Computed values

When MgTe–ZnTe mixed crystal with 40% ZnTe and Li impurities at a density of 10^17.95 cm⁻³ (growth conditions: 1000 °C, anion share 1) is calculated with r²SCAN, the log₁₀ solid solubility (cm⁻³) is 20.95 and the dopant supersaturation is -0.987 eV.
When GaP, doped with 10^17.5 cm⁻³ C and 10^17.3 cm⁻³ S, grown at 1000 °C with anion share 0 is calculated with HSE (33% exact exchange) defect and phase energies in mass action, the log₁₀ solid solubility (cm⁻³) is 16.28 and the dopant supersaturation is 0.543 eV.
When GaSe:Cd ([Cd] = 10^16.6 cm⁻³, growth temperature 700 °C, anion share 0.9) is calculated with HSE06 defect and phase energies in mass-action equilibrium, the log₁₀ solid solubility (cm⁻³) is 16.67 and the dopant supersaturation is -0.0244 eV.